{"compound": "Ba6Sr2MgCa3", "space_group": "Imm2", "system": "uniaxial strain ∥ [100]: +1.5%", "method": "r²SCAN+SOC", "E_strain [meV per atom]": 0.565, "uniaxial stress (tension positive) [GPa]": 0.218}
{"compound": "Fe3Co2", "space_group": "P-3m1", "system": "-4.5% equibiaxial strain in (0001)", "method": "PET-OMat-S (machine-learned potential)", "E_strain [meV per atom]": 46.69, "mean biaxial stress (tension positive) [GPa]": -13.04}